DFT results

2H-WSe2 in P63/mmc, Mo on W's site next to P on Se's site
functional: HSE06
E_bind (Mo_{W}⁰ + P_{Se}⁰ -> (Mo_{W}-P_{Se})⁰, positive = bound): -0.01 eV
E_bind (Mo_{W}⁰ + P_{Se}¹⁻ -> (Mo_{W}-P_{Se})¹⁻, positive = bound): 0.00 eV

quartz (silica) in #154, Hf_{Si}-Li_{i} complex
functional: HSE06
E_bind (Fermi level at the valence band maximum, positive = bound): 0.10 eV
E_bind (Fermi level in the middle of the gap, positive = bound): 0.10 eV
E_bind (neutral pair from neutral constituents, positive = bound): 1.07 eV

zinc blende GeSi in #216, Sn_{Ge}-V_{Ge} complex, compositionally ordered alloy
functional: HSE06
remark: Sn_Ge–v_Ge(-1) can rearrange into a lower defect; Sn_Ge(0) can rearrange into a lower defect; v_Ge(-1) can rearrange into a lower defect
E_bind (Sn_{Ge}⁰ + V_{Ge}¹⁻ -> (Sn_{Ge}-V_{Ge})¹⁻, positive = bound): 0.43 eV

baddeleyite-type hafnium oxide, Sn_{Hf}-Zr_{Hf} complex
functional: HSE06
E_bind (Fermi level at the host's own trapped hole's level, positive = bound): -0.05 eV
E_bind (Fermi level in the middle of the gap, positive = bound): 0.00 eV
E_bind (Fermi level at the conduction band minimum, positive = bound): -0.05 eV
E_bind (neutral pair from neutral constituents, positive = bound): 0.00 eV

gallium arsenide, Cu_{Ga}-V_{As} complex
functional: HSE06
remark: the host may rearrange around Cu_Ga–v_As(-3); v_As can rearrange into a lower defect
E_bind (Fermi level at the conduction band minimum, positive = bound): 0.19 eV

silicon, Sn_{Si}-C_{i} complex
functional: HSE06
E_bind (Fermi level at the valence band maximum, positive = bound): 0.41 eV
E_bind (Fermi level in the middle of the gap, positive = bound): 0.41 eV
E_bind (Fermi level at the conduction band minimum, positive = bound): 0.36 eV
E_bind (neutral pair from neutral constituents, positive = bound): 0.41 eV

fluorite calcium fluoride, O_{F}-Y_{Ca} complex
functional: r²SCAN
remark: the host may rearrange around O_F–Y_Ca(-2); the host may rearrange around Y_Ca(-1)
E_bind (O_{F}¹⁻ + Y_{Ca}¹⁻ -> (O_{F}-Y_{Ca})²⁻, positive = bound): 0.00 eV

HfZrO4 in Pc, Ga on Hf's site next to W on Hf's site, an ordered alloy
functional: r²SCAN
remark: some electrons of Ga_Hf–W_Hf(-4) may be the host's own; some electrons of W_Hf(-3) may be the host's own; a level of Ga_Hf–W_Hf may be missing
E_bind (Ga_{Hf}¹⁻ + W_{Hf}³⁻ -> (Ga_{Hf}-W_{Hf})⁴⁻, positive = bound): -0.21 eV

monoclinic ZrO2 in P21/c, Sc on Zr's site next to Si on Zr's site
functional: r²SCAN
remark: some electrons of Sc_Zr–Si_Zr(-2) may be the host's own
E_bind (Sc_{Zr}¹⁻ + Si_{Zr}¹⁻ -> (Sc_{Zr}-Si_{Zr})²⁻, positive = bound): 0.15 eV

anatase titanium dioxide in #141, Mg_{Ti}-H_{i} complex
functional: r²SCAN
remark: the host may rearrange around Mg_Ti–H_i(+2); the host may rearrange around Mg_Ti(+1)
E_bind (Mg_{Ti}¹⁺ + H_{i}¹⁺ -> (Mg_{Ti}-H_{i})²⁺, positive = bound): 0.17 eV

3C-SiC in F-43m, B on C's site next to N on C's site
functional: r²SCAN
E_bind (B_{C}⁰ + N_{C}¹⁺ -> (B_{C}-N_{C})¹⁺, positive = bound): 0.14 eV
E_bind (B_{C}¹⁻ + N_{C}¹⁺ -> (B_{C}-N_{C})⁰, positive = bound): 0.50 eV

sinoite (disilicon dinitride oxide), F_{O}-V_{N} complex
functional: HSE06
remark: F_O–v_N can rearrange into a lower defect; v_N can rearrange into a lower defect
E_bind (Fermi level at the conduction band minimum, positive = bound): -0.41 eV